Calculations on Sc4SiSe3 (I4/mmm) with r2SCAN yield an unscreened intraband plasma energy of 4.12 eV, a minimum principal-axis bare plasma energy ħω_p,min of 3.07 eV, a position of the lowest plasmon resonance of 18.23 eV, an αs (opaque sample) of 57 %, a visible light transmittance of a 10 nm film of 44 % and a hyperbolic spectral bandwidth Δ(ħω) of 0.00 eV.